[PBEsol] KBO2 in C2/m: mean clamped-ion dielectric constant = 2.505, direction-averaged n(0) = 1.583; vs observed: KBO2 (R-3c): refractive index = 1.526 (at 589 nm, middle principal value)
[HSE06] Zn₅S₂Se₃ in R3̄m: volume per atom = 17.9 Å3/atom
[G0W0+BSE] zircon-type ScVO4 in I41/amd: EB of the lowest-lying direct exciton = 0.768 eV, refractive index at 589 nm including excitonic effects = 2.195
[HSE06 + spin-orbit coupling] Ga2Te3 in Cc: undoped Seebeck coefficient at 600 K in the density-of-states scattering model = 357 μV K⁻¹, undoped Seebeck coefficient at 900 K in the density-of-states scattering model = 214 μV K⁻¹
[r²SCAN] TaₓHo₁₋ₓB₂ (x = 0.75) in P6/mmm, random solid solution: mixing enthalpy ΔH_mix = -46.5 meV atom⁻¹, alloy interaction parameter = -0.743 eV per shared site, volumetric mass density = 11.42 g cm⁻³, departure of the cell volume from Vegard's law (positive if larger) = -1.4 %
[r²SCAN] CuBa₃KTe₄ in R3m: volumetric mass density = 4.80 g cm⁻³, decomposition energy ΔEd (compound minus competing phases) = 50 meV atom⁻¹, cohesive energy per atom = 3.81 eV/atom
[DSH+SOC] Sn₂SrBaN₄ in I4̄, -1% [110] uniaxial strain: calculated energy band gap = 2.69 eV
[r²SCAN+rVV10] glassy SnGaZnOx (Sn:Ga:Zn = 63:22:15) (remark: a learned potential made the glass): high-frequency dielectric constant ε∞ = 4.18, static dielectric constant (electronic + ionic) = 15.7
[HSE06 + spin-orbit coupling] strontium niobium oxynitride in Ima2: undoped Seebeck coefficient at 900 K in the density-of-states scattering model = -553 μV K⁻¹
[HSE06] zirconium oxide in Pnma: ion-clamped dielectric constant = 4.39, refraction index = 2.09, birefringence δ = 0.078, below-gap reflectance = 0.125, high-frequency polarizability α∞ = 4.54 Å³ per formula unit; vs observed: ZrO2 (baddeleyite, P21/c): size of the birefringence = 0.07 (single crystal, at 589 nm); ZrO2 (phase not stated): electronic permittivity = 4.8 (from refractive index squared), refractive index = 2.05 (at 525 nm, approximate, for 500-550 nm)
[r²SCAN+U] U₂Tl₅Br₁₂ in C2/m: enthalpy of formation = -1.26 eV/atom
[PBEsol] NbV2CN2 in Amm2, on the lattice of NbMo2CN2: λ = 0.410, electron mean free path λ (300 K) = 2.946 nm
[HSE06 + spin-orbit coupling] GaGeAsSe in P3m1, electrons: (PF/τ)_max (300 K) = 22 ×10¹⁰ W/(m K² s), (PF/τ)_max (600 K) = 62 ×10¹⁰ W/(m K² s), (PF/τ)_max (900 K) = 100 ×10¹⁰ W/(m K² s)
[r²SCAN+rVV10] zinc indium selenide in I4̄: bulk elastic modulus = 39 GPa
[r²SCAN] HgCdBeTe₃ in P3m1: volume per atom = 31.0 Å3/atom
[r²SCAN] TiYSi₃ in P6₃/mmc: intraband plasma frequency = 3.21 eV, Fermi velocity vF (rms) = 5.40 ×10⁵ m/s, interconnect figure of merit ρλ = 27.8 ×10⁻¹⁶ Ω m², min. plasma freq. = 3.12 eV, max. plasma freq. = 3.39 eV, ρλ along the most favorable axis = 26.3 ×10⁻¹⁶ Ω m²
[r²SCAN+rVV10] zinc indium telluride in I4̄: net magnetization = 0.00 μB per atom
[r²SCAN] Zn₈Sc₃Y in P3m1: ρ × λ (worst axis) = 21.6 ×10⁻¹⁶ Ω m²
[r²SCAN] AlRu₂W in Fm3̄m, neutral vacant Ru site, simulation box of 32 atoms: average nearest-neighbor outward relaxation at the defect site = -0.091 angstrom, maximum host-atom displacement = 0.146 angstrom
[WC] PbGe₂Se₃ in P2₁/m (remark: doubtful: it includes the strain energy of another functional's geometry): enthalpy of formation = -0.27 eV/atom
[r²SCAN] BiZr₃ in I4̄: 4d orbital population per Zr atom (occupied states) = 3.1, mean energy of the filled zirconium 4d states measured from the Fermi level = -1.37 eV, 6s orbital population per Bi atom (occupied states) = 1.5, mean energy of the filled bismuth 6s states measured from the Fermi level = -11.81 eV, 6p orbital population per Bi atom (occupied states) = 3.6, mean energy of the filled bismuth 6p states measured from the Fermi level = -3.60 eV
[HSE06] Ca2MgO3 in P-3m1: calculated lowest direct bandgap = 6.01 eV
[r²SCAN] Tl6WO12 in R-3: volumetric mass density = 10.27 g cm⁻³, decomposition energy ΔEd (compound minus competing phases) = -3 meV atom⁻¹, cohesive energy per atom = 3.98 eV/atom
[r²SCAN+rVV10 with HSE06 band edges] Pt(001) bonded to polar orthorhombic hafnia-structured ZrO₂(110): electron barrier height = 2.83 eV